Computed values

When a Zr_{Sc} center in SrSc2(SeO3)4 (No. 2) (site 1e at 0.5 0.5 0, in the growth that favours it most) is calculated with r2SCAN with HSE06 band edges (remark: further charges may be stable), the defect formation energy of the +1 charge state for EF at the valence band edge is -1.83 eV.
We ran r2SCAN+D3(BJ) on the calcium magnesium platinum germanide Ca2MgPt4Ge3 (No. 21) and found that its average DOS within approximately ±0.4 eV of the Fermi level is 0.462 states/eV per atom.
When Mg2Mn3O8 (C2/m) is calculated with DFT-HSE06, the largest sphere-integrated Mn moment magnitude is 2.65 μB.
We ran HSE06+SOC on electrons in NaZnP (P4/nmm) and found that its maximum S²σ/τ at 300 K is 16 ×10¹⁰ W/(m K² s), its maximum S²σ/τ at 600 K is 53 ×10¹⁰ W/(m K² s) and its maximum S²σ/τ at 900 K is 100 ×10¹⁰ W/(m K² s).
We ran r2SCAN+rVV10 on the copper cobalt manganese telluride CuCoMnTe3 (No. 11) and found that its orbital-resolved DOS at EF for Cu 3d (eV⁻¹ per Cu atom) is 0.18, its orbital-resolved DOS at EF for Co 3d (eV⁻¹ per Co atom) is 0.42, its orbital-resolved DOS at EF for Mn 3d (eV⁻¹ per Mn atom) is 0.17, its orbital-resolved DOS at EF for Te 5s (eV⁻¹ per Te atom) is 0.004 and its orbital-resolved DOS at EF for Te 5p (eV⁻¹ per Te atom) is 0.31.
When the copper magnesium gallium sulfide CuMg2GaS4 (No. 31) is calculated with r2SCAN+rVV10, the ρ is 3.16 g/cm³, the energy relative to the most stable decomposition products is 50 meV/atom and the E_coh per atom is 4.03 eV per atom.
We ran r2SCAN+SOC on electron carriers in Ca3P3N7 (No. 13) and found that its peak relaxation-time-normalized power factor at 300 K with S at least 100 μV K⁻¹ in absolute value is 9.3 ×10¹⁰ W/(m K² s).
When holes in WSb2O6 (P-1) is calculated with HSE06+SOC, the maximum S²σ/τ at 300 K is 11 ×10¹⁰ W/(m K² s), the maximum S²σ/τ at 600 K is 23 ×10¹⁰ W/(m K² s) and the maximum S²σ/τ at 900 K is 27 ×10¹⁰ W/(m K² s).
We ran DFT-r2SCAN on the scandium cobalt titanium silicide ScCoTiSi2 (No. 12) and found that its average DOS within approximately ±0.2 eV of the Fermi level is 0.535 states/eV per atom.
When Ba2GeSbAs (No. 11) is calculated with r2SCAN+rVV10, the plasma energy ħω_p is 0.99 eV, the vF,rms is 3.53 ×10⁵ m/s, the product of electrical resistivity ρ and carrier mean free path λ is 183 ×10⁻¹⁶ Ω m², the minimum plasma frequency is 0.65 eV, the maximum plasma energy ħω_p is 1.40 eV and the ρλ along the most favorable axis is 102 ×10⁻¹⁶ Ω m².
We ran DFT-r2SCAN on Sc4ZrAu5 intermetallic (No. 83) and found that its maximum local magnetic moment is 0.89 μB, its μ0M is 0.00 T, its absolute value of the spin polarization at EF is 0.00 % and its energy by which FM order is favored over the best competing order is -5.4 meV per magnetic atom.
We ran r2SCAN+rVV10 on the cubic ZnS(110)/Nb2O5(100) interface and found that its ideal work of separation (W_sep) is 0.45 J m⁻², its shortest nearest-neighbour distance across the interface is 1.99 Å and its interfacial dipole energy is 0.21 eV.
We ran r2SCAN+rVV10 shifted to the HSE06 gap on the mercury indium aluminum chloride Hg2InAlCl4 (No. 8) and found that its zero-frequency electronic refractive index is 2.62, its high-frequency relative permittivity is 6.84, its index of refraction n for 589 nm light is 2.35, its optical birefringence (λ → ∞) is 0.997, its birefringence Δn at 589 nm is 0.595 and its energy at which direct absorption first reaches 1 per micrometre is 1.15 eV.
We ran r2SCAN+rVV10 on R-3m NiCl2(0001) on R-3c Al2O3(0001) and found that its ideal work of separation (W_sep) is 0.342 J m⁻², its shortest nearest-neighbour distance across the interface is 2.61 Å and its interfacial dipole energy is -0.494 eV.
We ran r2SCAN+rVV10 on La2Pd2Se (R-3m) and found that its modulus of rigidity is 24.0 GPa, its Young's modulus is 65.2 GPa, its Poisson's ratio σ is 0.36, its ρ is 7.35 g/cm³, its bulk modulus (K) is 75.7 GPa and its universal elastic anisotropy index is 1.5.
We ran DFT-HSE06 on 1T-PtS2 (remark: it relaxed far from the starting structure) and found that its calculated bandgap energy is 2.3 eV. As measured, it has a band gap of 0.95 eV.
When the barium indium fluoride BaInF5 (No. 19) is calculated with DFT-r2SCAN, the Bader partial charge averaged over Ba sites is 1.74 e, the Bader partial charge averaged over In sites is 2.21 e and the Bader partial charge averaged over F sites is -0.79 e.
We ran DFT-r2SCAN on the platinum telluride Pt2Te (No. 194) and found that its N(EF) is 0.50 per eV per atom.
We ran r2SCAN+U on the barium nickel uranium oxide Ba2NiUO6 (No. 225) and found that its density-of-states mass of conduction electrons is 35 m₀, its effective conduction band density of states (300 K) is 5.3e+21 cm⁻³, its energy difference from the first conduction band to the next with the same spin is 0.74 eV, its exchange splitting between the conduction band minima of the two spin channels is 0.16 eV, its mh is 1.5 m₀ and its m*_DOS,h is 7.0 m₀.
When the sodium copper thorium telluride NaCuThTe3 (No. 63) is calculated with r2SCAN+rVV10, the energy above the convex hull is 7 meV/atom, the E_coh per atom is 4.24 eV per atom, the ρ is 6.45 g/cm³ and the formation energy per atom including spin-orbit coupling is -1.050 eV per atom.
When the lithium tantalum niobium oxide Li2TaNbO6 (No. 146) is calculated with G0W0 from r2SCAN, the calculated direct–fundamental quasiparticle gap difference (G₀W₀, electron–hole interaction neglected) is 0.04 eV.
When Fe2Rh5Ir (I4/mmm) is calculated with DFT-r2SCAN, the net magnetic moment μ is 0.0 μB/atom.
When Cd4Hg3S6Se (No. 160) (at 1 GPa) is calculated with DFT-HSE06, the calculated bandgap energy is 0.7 eV.
We ran r2SCAN+U on the copper iron hafnium oxide CuFeHf2O6 (No. 29) and found that its ρ is 7.25 g/cm³ and its energy relative to the most stable decomposition products is 79 meV/atom.
We ran r2SCAN+rVV10 shifted to the HSE06 gap on C15H10BrClO (No. 2) and found that its energy at which direct absorption first reaches 10 per micrometre is 3.12 eV, its direct contribution to the absorption coefficient at 589 nm is 0.00 per μm and its ideal solar cell efficiency for a 0.5 μm thick absorber with direct absorption only is 4.3 %.
We ran r2SCAN+rVV10 with HSE06 band edges on Ag2SiO3(010)/Ca2Si(100) and found that its valence band offset ΔEv (positive if lower in Ca2Si) is -1.50 eV and its conduction band offset ΔEc (positive if lower in Ca2Si) is -0.158 eV.
We ran r2SCAN+D4 on Ba4N2ClI (No. 166) (remark: doubtful: it includes the strain energy of another functional's geometry) and found that its E_f is -1.5 eV per atom.
When the molybdenum germanide MoGe2 (No. 180) (+1.5% biaxial strain in the (0001) plane, other dimensions held) is calculated with DFT-HSE06, the strain energy Es is 8.318 meV/atom and the average in-plane stress (tensile positive) is 5.737 GPa.
When Zn on Sn's site in Zn2SnSiAs4 (I-4) (in the growth that favours it most) is calculated with r2SCAN with HSE06 band edges (remark: further charges may be stable), the defect formation energy of the 0 charge state for EF at the valence band edge is 1.43 eV, the defect formation energy of the -1 charge state for EF at the valence band edge is 1.46 eV and the defect formation energy of the -2 charge state for EF at the valence band edge is 1.55 eV.
When MgGeAs2(110)/LaSeF(10-12) is calculated with r2SCAN+rVV10 with HSE06 band edges, the valence band offset ΔEv (positive if lower in LaSeF) is 1.42 eV and the conduction band offset ΔEc (positive if lower in LaSeF) is 0.49 eV.
When SrCa7Mn8O21 (P1) is calculated with DFT-HSE06, the largest sphere-integrated Mn moment magnitude is 3.29 μB and the largest sphere-integrated O moment magnitude is 0.12 μB.
When the (10-4) face of calcium iron fluoride CaFeF5 (No. 14) (terminated by 2 F, with CaFeF beneath, from the bulk band edges) is calculated with DFT-HSE06, the E_vac − E_VBM is 9.2 eV.